First-principles data

- NiNa2S2 (Cmc2_1, orthorhombic): DFT (r2SCAN) energy above hull (E_hull) 0.0 meV per atom, crystal binding energy relative to isolated atoms 3.51 eV per atom, density 3.02 g/cm3
- Ag3GaSe3 (P21/c): DFT (r2SCAN) energy above hull (E_hull) 98 meV per atom, crystal binding energy relative to isolated atoms 2.99 eV per atom, density 6.45 g/cm3
- RuNa4N3 (Cc, monoclinic): DFT (r2SCAN) energy above hull (E_hull) 0.0 meV per atom, crystal binding energy relative to isolated atoms 3.26 eV per atom, density 3.06 g/cm3
- Lu3O4Br (Cmcm): DFT (r2SCAN) energy above hull (E_hull) 10 meV per atom, crystal binding energy relative to isolated atoms 6.80 eV per atom, density 8.57 g/cm3